DFT results

r²SCAN gives HoHfGe (P4/nmm) a D_calc of 10.26 g/cm³ and a density of states at the Fermi level of 0.61 per eV per atom.